DFT results

At the PET-OMAD-S (machine-learned potential) level, Cu2Ga2Se2TeS (space group P1) shows a cell volume of 174.9 Å³, a number of formula units Z of 1 and a volume per atom of 21.86 Å³.

According to PET-MAD-S 1.6+D3(BJ) (machine-learned potential), hexagonal ZnTe (space group P6_3mc) has a volume of the conventional unit cell (Z = 6) of 335.7 Å³ and a volume per atom of 27.97 Å³.

According to DFT-r2SCAN, monoclinic Dy4Fe2N7 (space group C2/m) has a volume of the conventional unit cell of 314.1 Å³ and a number of atoms in the cell of 26.

At the r2SCAN+rVV10 level, triclinic In3SbS4 (space group P-1) shows a volume of the unit cell (32 atoms) of 839.0 Å³.

According to revPBE, cubic LiNbO3 has a unit-cell volume of 62.53 Å³ and a number of atoms in the cell of 5.

According to PET-MAD-S 1.6 (machine-learned potential), orthorhombic SnS (space group Pnma) has a volume of the conventional unit cell of 202.7 Å³, a number of atoms in the cell of 8 and a volume per atom of 25.34 Å³.

According to revPBE, orthorhombic Ba3Tb2P4S16 (space group Pbcn) has a cell volume V (Z = 4) of 2743 Å³ and a volume per atom of 27.43 Å³.

At the DFT (LDA) level, MoSeTe (space group P63mc) shows a cell volume V of 132.3 Å³ and a number of formula units Z of 2.

According to DFT-PBEsol, orthorhombic Mo2CoNi2Si4 (space group Imm2) has a unit cell volume of 246.8 Å³ and a number of formula units Z of 2.

At the AM05 level, orthorhombic Pb2SnS2Te (space group Imm2) shows a unit cell volume of 340.7 Å³ and a number of atoms in the cell of 12.

According to DFT-r2SCAN, orthorhombic NaPrFe2O5 (space group P2_12_12_1) has a unit cell volume of 459.0 Å³, a number of atoms in the cell of 36 and a volume per atom of 12.75 Å³.

According to DFT (LDA), tetragonal CaY2Pt2Au (space group I4mm) has a unit cell volume of 496.0 Å³ and a number of atoms in the cell of 24.

At the DFT-PBE level, γ-Sr2GeSe4 shows a cell volume (28 atoms) of 841.1 Å³.

According to DFT-PBEsol, rhombohedral SrNbSb2 (space group R-3m) has a conventional cell volume (hexagonal axes, Z = 3) of 322.9 Å³.

According to DFT-r2SCAN, monoclinic Sr2CoRuO6 (space group C2/m) has a cell volume V of 238.8 Å³ and a number of formula units Z of 2.

According to DFT-PBE, AuInTe2 (space group R-3m) has a unit-cell volume (hexagonal axes) of 329.9 Å³ and a number of formula units Z of 3.

At the r2SCAN+rVV10 level, monoclinic Zn2GaSbN4 (space group Pc) shows a cell volume V of 197.6 Å³ and a number of atoms in the cell of 16.

At the HSEsol level, tetragonal K2HfCl6 (space group I4/m) shows a volume of the conventional unit cell of 502.2 Å³ and a number of formula units Z of 2.

According to PBE+U, GdNi9Sn2 (space group P4/mbm) has a conventional cell volume (Z = 2) of 328.6 Å³.

At the DFT-PBEsol level, orthorhombic YPtAuAg (space group F222) shows a conventional cell volume (16 atoms) of 290.0 Å³.

According to DFT-r2SCAN, triclinic BaZnP2O7 (space group P-1) has a unit cell volume (22 atoms) of 288.4 Å³ and a volume per atom of 13.11 Å³.

At the r2SCAN+U level, BaNi2TiO6 (space group I4/mcm) shows a unit cell volume of 532.0 Å³, a number of atoms in the cell of 40 and a volume per atom of 13.30 Å³.

At the rev-vdW-DF2 level, orthorhombic Sr2Ru4Si2AsP (space group Amm2) shows a cell volume V of 366.9 Å³ and a number of formula units Z of 2.

According to r2SCAN+rVV10, rhombohedral CoScO3 (space group R3c) has a volume of the unit cell (hexagonal axes, 30 atoms) of 290.4 Å³.

According to DFT-r2SCAN, tetragonal YPdAl6 (space group P4/mmm) has a volume of the conventional unit cell (8 atoms) of 149.7 Å³.

According to r2SCAN+rVV10, SiHF (space group Pnma) has a unit cell volume of 167.6 Å³ and a number of formula units Z of 4.

At the DFT-r2SCAN level, trigonal CdGeTeO6 (space group P-31c) shows a cell volume (18 atoms) of 216.0 Å³.

At the PET-OMat-S (machine-learned potential) level, orthorhombic Mn5Si (space group Cmmm) shows a unit cell volume (Z = 2) of 132.0 Å³ and a volume per atom of 11.00 Å³.

At the DFT-PBEsol level, Zr3Ru2Pt (space group P4/mmm) shows a cell volume V (6 atoms) of 103.7 Å³.

According to DFT-r2SCAN, Ba2SrCaSe3S (space group Pm) has a unit-cell volume of 252.8 Å³, a number of formula units Z of 1 and a volume per atom of 31.60 Å³.

At the SevenNet-0 (machine-learned potential) level, Zr2GeO6 (space group P-3m1) shows a volume of the conventional unit cell (Z = 1) of 96.78 Å³.

According to PET-OMAD-S (machine-learned potential), orthorhombic HfGeO4 (space group Cmmm) has a cell volume of 131.0 Å³, a number of formula units Z of 2 and a volume per atom of 10.92 Å³.